DFT results

formula & space group & theory & result \\
\hline
Ca3YbSb3 & Cc & r2SCAN+rVV10 & normalized first moment of the occupied Sb 5p projected density of states about E$_F$ -1.50 eV \\
Ni$_4$SnSe$_8$ & F$\bar{4}$3m & r²SCAN & normalized first moment of the occupied Se 4p projected density of states about E$_F$ -3.65 eV \\
Ag$_4$GeTe$_4$ & Cmcm & r2SCAN+rVV10 & normalized first moment of the occupied Te 5s projected density of states about E$_F$ -11.64 eV; Te 5p orbital occupancy per atom 4.5; normalized first moment of the occupied Te 5p projected density of states about E$_F$ -3.05 eV \\
La$_4$AsP$_2$ & Cmcm & r2SCAN+rVV10 & normalized first moment of the occupied As 4p projected density of states about E$_F$ -2.56 eV; P 3p orbital occupancy per atom 3.7; normalized first moment of the occupied P 3p projected density of states about E$_F$ -2.64 eV \\